First-principles data

Within r2SCAN meta-GGA, K3SeO4F [I4/mcm] is found to have a 50 K vibrational entropy of 35.1 J/(mol K), a 100 K vibrational entropy of 99.9 J/(mol K), a 200 K vibrational entropy of 199.8 J/(mol K), a 298 K vibrational entropy of 270.0 J/(mol K), a 600 K vibrational entropy of 409.5 J/(mol K) and a 1000 K vibrational entropy of 519.3 J/(mol K).
Al9Co2 [P21/c] was studied in r2SCAN meta-GGA, where its 50 K vibrational entropy equals 9 J/(mol K), its 100 K vibrational entropy equals 54 J/(mol K), its 200 K vibrational entropy equals 165 J/(mol K), its 298 K vibrational entropy equals 255 J/(mol K), its 600 K vibrational entropy equals 433 J/(mol K) and its 1000 K vibrational entropy equals 571 J/(mol K).
Within r2SCAN+rVV10, Ba3Te2Se [P-3m1] is found to have a 50 K vibrational entropy of 55.8 J/(mol K), a 100 K vibrational entropy of 134.4 J/(mol K), a 200 K vibrational entropy of 230.4 J/(mol K), a 298 K vibrational entropy of 289.2 J/(mol K), a 600 K vibrational entropy of 392.4 J/(mol K) and a 1000 K vibrational entropy of 469.2 J/(mol K).
VAgP2S6 [P2/c] was studied in r2SCAN+rVV10, where its 50 K vibrational entropy equals 40 J/(mol K), its 100 K vibrational entropy equals 100 J/(mol K), its 200 K vibrational entropy equals 206 J/(mol K), its 298 K vibrational entropy equals 286 J/(mol K), its 600 K vibrational entropy equals 446 J/(mol K) and its 1000 K vibrational entropy equals 570 J/(mol K).